Simulation summary

With r²SCAN+rVV10, we obtain for La3MgN (Cmmm) a zz component of the Mg electric-field-gradient tensor in its principal axis system of 0.68 ×10²¹ V/m², an EFG asymmetry parameter η at the Mg site of 0.24, a magnitude of the Mg quadrupole coupling constant of 3.25 MHz, a highest zero-field quadrupole resonance frequency of the Mg nuclei of 0.965 MHz, a zz component of the N electric-field-gradient tensor in its principal axis system of 0.16 ×10²¹ V/m² and an EFG asymmetry parameter η at the N site of 0.32.
Calculations on Zn4GeTe5 (P3m1) with r²SCAN+rVV10 yield a rigidity modulus of 25 GPa and a Young modulus of 64 GPa.